BeSbF$_{5}$ (P1)
functional: r2SCAN+rVV10
formation enthalpy: -2.92 eV/atom

ordered BaZr$_{0.5}$Ti$_{0.5}$S$_{3}$ (P6$_{3}$mc)
functional: r2SCAN+rVV10
formation enthalpy: -2.04 eV/atom